First-principles data

Q: What does r2SCAN give for Sr₂RhIr₃Si₄ (space group P-4m2, no. 115)?
A: The interband part of Im ε(ω) at a photon energy of 3 eV is 11 and the interband part of Im ε(ω) at a photon energy of 5 eV is 5.0.

Q: What does r2SCAN give for a neutral La vacancy in La2Au4Ga3Al (space group P-4m2) (La-rich)?
A: The unrelaxed E_form is 4.33 eV.

Q: What does r2SCAN+rVV10 give for K₄AsBr (space group I4₁/amd, no. 141)?
A: The conduction-band effective mass is 0.23 m_0.

Task: estimate the r2SCAN result for NbMn₃Rh₄ (space group P4/mmm, no. 123).
Answer: product of resistivity and electron mean free path along the least favourable axis 51.2 ×10⁻¹⁶ Ω m² and transport spin polarisation 23 %

Task: estimate the r2SCAN result for Tl₃Cu₃V₂S₈ (space group C2, no. 5).
Answer: first-neighbor distance r(V–S) 2.15 Å, first-neighbor distance r(Cu–S) 2.28 Å and first-neighbor distance r(Tl–S) 3.06 Å

Task: estimate the r2SCAN result for TiWCr₂ (space group Fm-3m, no. 225).
Answer: real part of the dielectric constant at a wavelength of 633 nm 19 and imaginary part of the dielectric constant at a wavelength of 633 nm 27

Q: What does r2SCAN give for Rh8CuAu (space group P4/m)?
A: The V/N is 14 Å3/atom.

Task: estimate the r2SCAN result for LaRh₃Bi (space group Imma, no. 74).
Answer: 5d-projected local density of states at the Fermi level per eV per lanthanum atom 0.17, 4f-projected local density of states at the Fermi level per eV per lanthanum atom 0.029, 4d-projected local density of states at the Fermi level per eV per rhodium atom 0.54, 6s-projected local density of states at the Fermi level per eV per bismuth atom 0.025 and 6p-projected local density of states at the Fermi level per eV per bismuth atom 0.19

Q: What does r2SCAN give for the 121Sb Mössbauer spectrum of Ag₂CuSbS₄ (space group I-42m, no. 121)?
A: The Sb isomer shift relative to InSb is 0.37 mm/s, the antimony nuclear quadrupole coupling e²Qq is -0.44 mm/s, the V_zz at the Sb nucleus is 1.01 ×10²¹ V/m² and the η_Q(Sb) is 0.00.

Q: What does r2SCAN+rVV10 give for C₉H₁₃N₃OSSn (space group P2₁, no. 4)?
A: The 3p orbital population per S atom (occupied states) is 3.7 and the centroid of the occupied S 3p PDOS (E_VBM = 0) is -3.65 eV.

Task: estimate the r2SCAN result for Cs4Ca3H10 (space group I4/mmm).
Answer: energy above the convex hull 4 meV/atom, cohesive energy per atom 2.39 eV per atom and density 3.06 g/cc

Q: What does r2SCAN give for MgZrSn (space group P4/nmm, no. 129)?
A: The average interband ε₂ between 800 and 2500 nm is 29.